Simulation summary

## AlNaS₂ (I-42d)
DFT-r2SCAN results
cell volume V: 360.3 Å³
number of atoms in the cell: 16
volume per atom: 22.52 Å³

## Al₂Ca₃Se₆ (R3)
BLYP results
unit cell volume (hexagonal axes): 1033 Å³
number of atoms in the cell: 33

## LaBa₃B₂₄ (Im-3m)
DFT-r2SCAN results
volume of the conventional unit cell (56 atoms): 607.0 Å³

## Co₄TiZr₃Sb₄ (P-43m)
DFT-PBEsol results
unit-cell volume (12 atoms): 213.4 Å³